| Crystal | Space group | Functional | Result |
|---|---|---|---|
| Ag₆PuF₁₂ | R3̄ | r²SCAN | net magnetization 0.078 T; spin polarization at the Fermi level 100 % |
| V₂Mo₂Cr | Cmcm | r²SCAN | net magnetization 0.044 T; spin polarization at the Fermi level -21 % |
| CaNiSi₄O₁₀ | P2 | r²SCAN+U | net magnetization 0.11 T |
| CeAgAu | P6̄m2 | r²SCAN | net magnetization 0.23 T; spin polarization at the Fermi level 12 % |
| CaLa2N | R3m | r²SCAN+rVV10 | net magnetization 0.089 T; spin polarization at the Fermi level -6 % |
| RbAmO2 | R-3m | r²SCAN | net magnetization 0.95 T |
| CuAuO2 | C2/m | r²SCAN | net magnetization 0.070 T; spin polarization at the Fermi level 74 % |
| Sc₄InBiO | Cmcm | r²SCAN | net magnetization 0.14 T; spin polarization at the Fermi level 25 % |
| Sc₃VNi₁₂ | P4/mmm | r²SCAN | net magnetization 0.062 T; spin polarization at the Fermi level -75 % |
| CuMgMn4O8 | P1 | r²SCAN+U | net magnetization 0.54 T |
| Fe2PdPt8 | C2/m | r²SCAN | net magnetization 0.68 T; spin polarization at the Fermi level -21 % |
| Nb₃Fe₈Rh | P3m1 | r²SCAN | net magnetization 1.30 T; spin polarization at the Fermi level 4 % |
| Sr₈SbP₄ | C2/m | r²SCAN+rVV10 | net magnetization 0.019 T; spin polarization at the Fermi level 52 % |